{"formula": "Cu2AlGeS4", "sg": "I-42m", "xc": "r²SCAN", "energy above hull [meV/atom]": 105, "cohesive energy [eV/atom]": 3.96, "states at Fermi level [per eV per atom]": 0.32, "unenhanced Sommerfeld coefficient [mJ/(mol K²)]": 6.08, "density [g/cm³]": 3.82}
{"formula": "VFe4Pd", "sg": "F-43m", "xc": "r²SCAN", "energy above hull [meV/atom]": 90, "cohesive energy [eV/atom]": 4.62, "states at Fermi level [per eV per atom]": 0.53, "unenhanced Sommerfeld coefficient [mJ/(mol K²)]": 7.50, "density [g/cm³]": 8.16}
{"formula": "Nb5Fe4P4", "sg": "I4/m", "xc": "r²SCAN", "energy above hull [meV/atom]": 1, "cohesive energy [eV/atom]": 5.71, "states at Fermi level [per eV per atom]": 0.48, "unenhanced Sommerfeld coefficient [mJ/(mol K²)]": 14.7, "density [g/cm³]": 7.59}
{"formula": "Fe5Al2Si", "sg": "I4/mmm", "xc": "r²SCAN", "energy above hull [meV/atom]": 85, "cohesive energy [eV/atom]": 4.56, "states at Fermi level [per eV per atom]": 0.50, "unenhanced Sommerfeld coefficient [mJ/(mol K²)]": 9.44, "density [g/cm³]": 6.32}
{"formula": "ScPt2Zn3", "sg": "P6/mmm", "xc": "r²SCAN", "energy above hull [meV/atom]": 42, "cohesive energy [eV/atom]": 4.03, "states at Fermi level [per eV per atom]": 0.52, "unenhanced Sommerfeld coefficient [mJ/(mol K²)]": 7.38, "density [g/cm³]": 10.85, "formation energy with spin-orbit coupling [eV/atom]": -0.709}
{"formula": "Sr2AgSi3", "sg": "Fmmm", "xc": "r²SCAN", "energy above hull [meV/atom]": 0.0, "cohesive energy [eV/atom]": 3.94, "states at Fermi level [per eV per atom]": 0.12, "unenhanced Sommerfeld coefficient [mJ/(mol K²)]": 1.74, "density [g/cm³]": 4.25}
{"formula": "RuZn3", "sg": "I4/mmm", "xc": "r²SCAN", "energy above hull [meV/atom]": 61, "cohesive energy [eV/atom]": 2.79, "states at Fermi level [per eV per atom]": 0.39, "unenhanced Sommerfeld coefficient [mJ/(mol K²)]": 3.72, "density [g/cm³]": 9.11}
{"formula": "Sc2MgSiC", "sg": "P4/mmm", "xc": "r²SCAN", "energy above hull [meV/atom]": 23, "cohesive energy [eV/atom]": 4.98, "states at Fermi level [per eV per atom]": 0.09, "unenhanced Sommerfeld coefficient [mJ/(mol K²)]": 1.05, "density [g/cm³]": 3.05}